Task: estimate the r2SCAN+SOC result for half-Heusler HfNiSi.
Answer: magnitude of the valence-band spin splitting 0.00 meV, spin splitting of the conduction band 0.00 meV and spin-splitting coefficient αCB 0.15 eV Å

Q: What does r2SCAN+SOC give for monoclinic C19H13N5O2 in Cc?
A: The magnitude of the valence-band spin splitting is 0.00 meV and the spin splitting of the conduction band is 0.00 meV.

Q: What does r2SCAN+SOC give for monoclinic Tl2Cd3Cl8 in C2/m?
A: The magnitude of the valence-band spin splitting is 0.00 meV, the linear spin-splitting coefficient for holes is 0.00 eV Å, the spin splitting of the conduction band is 0.00 meV and the spin-splitting coefficient αCB is 0.00 eV Å.

Q: What does r2SCAN+SOC give for orthorhombic Cs2Li4BiSb in Pmm2?
A: The magnitude of the valence-band spin splitting is 0.00 meV, the linear spin-splitting coefficient for holes is 0.12 eV Å, the spin splitting of the conduction band is 0.00 meV and the spin-splitting coefficient αCB is 0.15 eV Å.

Task: estimate the r2SCAN+SOC result for rhombohedral NaHf2(AsO4)3 in R-3c.
Answer: magnitude of the valence-band spin splitting 0.00 meV, linear spin-splitting coefficient for holes 0.00 eV Å, spin splitting of the conduction band 0.00 meV and spin-splitting coefficient αCB 0.00 eV Å

Q: What does r2SCAN+SOC give for K2Mg2SbAs in P4mm?
A: The magnitude of the valence-band spin splitting is 0.00 meV, the spin splitting of the conduction band is 0.00 meV and the spin-splitting coefficient αCB is 0.16 eV Å.

Task: estimate the r2SCAN+SOC result for monoclinic Ga2AlAsTe3 in Cm.
Answer: magnitude of the valence-band spin splitting 0.00 meV, linear spin-splitting coefficient for holes 0.10 eV Å, spin splitting of the conduction band 10 meV and spin-splitting coefficient αCB 0.59 eV Å

Task: estimate the r2SCAN+SOC result for wurtzite-derived Zn3MoN4.
Answer: magnitude of the valence-band spin splitting 0.00 meV and spin splitting of the conduction band 0.00 meV

Task: estimate the r2SCAN+SOC result for Li2TlPSe4 in I-42m.
Answer: magnitude of the valence-band spin splitting 36 meV, linear spin-splitting coefficient for holes 0.11 eV Å, spin splitting of the conduction band 2 meV and spin-splitting coefficient αCB 0.10 eV Å

Q: What does r2SCAN+SOC give for monoclinic CuPO3 in C2/m?
A: The magnitude of the valence-band spin splitting is 0.00 meV, the linear spin-splitting coefficient for holes is 0.00 eV Å, the spin splitting of the conduction band is 0.00 meV and the spin-splitting coefficient αCB is 0.00 eV Å.

Task: estimate the r2SCAN+SOC result for BiSiF7 in P21.
Answer: magnitude of the valence-band spin splitting 7 meV and spin splitting of the conduction band 100 meV

Q: What does r2SCAN+SOC give for Rb3Cl2F in Immm?
A: The magnitude of the valence-band spin splitting is 0.00 meV, the linear spin-splitting coefficient for holes is 0.00 eV Å, the spin splitting of the conduction band is 0.00 meV and the spin-splitting coefficient αCB is 0.00 eV Å.

Q: What does r2SCAN+SOC give for monoclinic RbSrNbSe4 in P2_1/m?
A: The magnitude of the valence-band spin splitting is 0.00 meV, the linear spin-splitting coefficient for holes is 0.00 eV Å, the spin splitting of the conduction band is 0.00 meV and the spin-splitting coefficient αCB is 0.00 eV Å.

Task: estimate the r2SCAN+SOC result for wurtzite-stannite Cu2ZnSnS4.
Answer: magnitude of the valence-band spin splitting 2 meV, linear spin-splitting coefficient for holes 0.05 eV Å, spin splitting of the conduction band 1 meV and spin-splitting coefficient αCB 0.12 eV Å

Q: What does r2SCAN+SOC give for tetragonal PbBeF4 in I4_1/amd?
A: The magnitude of the valence-band spin splitting is 0.00 meV, the linear spin-splitting coefficient for holes is 0.00 eV Å, the spin splitting of the conduction band is 0.00 meV and the spin-splitting coefficient αCB is 0.00 eV Å.

Task: estimate the r2SCAN+SOC result for Cs3SiS3 in C2/m.
Answer: magnitude of the valence-band spin splitting 0.00 meV, linear spin-splitting coefficient for holes 0.00 eV Å, spin splitting of the conduction band 0.00 meV and spin-splitting coefficient αCB 0.00 eV Å